[OFR2] SrPdSb in P6_3/mmc, hexagonal: conventional cell volume = 159.7 Å³, number of formula units Z = 2
[SevenNet-l3i5 (machine-learned potential)] ZrRuPtZn in Pmmm, orthorhombic: conventional cell volume = 64.95 Å³, number of atoms in the cell = 4, volume per atom = 16.24 Å³
[BLYP] NbW4Mo5 in P4/mmm, tetragonal: conventional cell volume = 167.5 Å³, number of atoms in the cell = 10
[DFT (PBEsol)] MgVH6 in R-3m, rhombohedral: conventional cell volume (hexagonal axes) = 159.4 Å³, number of formula units Z = 3
[HSE06+D3] ZrP2S6 in P4_2/m, tetragonal: conventional cell volume = 404.6 Å³, number of formula units Z = 2
[DFT (r2SCAN)] CaCu3Ge in Cmcm: conventional cell volume (20 atoms) = 334.4 Å³
[r2SCAN+rVV10] LiCdI3 in P-3m1, trigonal: conventional cell volume = 347.2 Å³, number of atoms in the cell = 10, volume per atom = 34.72 Å³
[DFT (r2SCAN)] NaSbF6 in R-3, rhombohedral: conventional cell volume (hexagonal axes, Z = 3) = 363.8 Å³, volume per atom = 15.16 Å³
[r2SCANh] CsNaGeF6 in P63mc: conventional cell volume (Z = 2) = 316.4 Å³
[r2SCAN+rVV10] KSn4Se8 in R-3m: conventional cell volume (hexagonal axes) = 1246 Å³, number of formula units Z = 3
[rVV10] NbWS4 in P-6m2: conventional cell volume (Z = 1) = 115.8 Å³
[r2SCAN+rVV10] Rb2SrNpTe4 in P2/m, monoclinic: conventional cell volume (Z = 1) = 316.2 Å³
[DFT (PBEsol)] Sn3Ge2Si in Cm: conventional cell volume = 334.1 Å³, number of formula units Z = 2
[DFT (r2SCAN)] Li2Ge2S5 in Cmc2_1, orthorhombic: conventional cell volume (36 atoms) = 785.2 Å³
[EAM (force field)] AgAu4Pd in P-6m2: conventional cell volume (6 atoms) = 101.2 Å³
[hybrid DFT (HSE06)] AgMg2F6 in P4_2/mnm, tetragonal: conventional cell volume (18 atoms) = 218.7 Å³, volume per atom = 12.15 Å³